We ran r2SCAN on Hf2Cr4Al3C3 (space group C2/c) and found that its net magnetic moment μ is 0.00 Bohr magnetons per atom.
When Pd<sub>3</sub>Nd<sub>2</sub>Sb<sub>4</sub> (space group P-4m2) is calculated with r2SCAN+rVV10 (remark: 4f moments left out), the net magnetic moment μ is 0.00 Bohr magnetons per atom.